DFT-HSE06 gives RuGaGe (space group F-43m) a minimum optical phonon frequency ω$_{min}$ at the Γ point (imaginary modes negative) of 176.4 1/cm.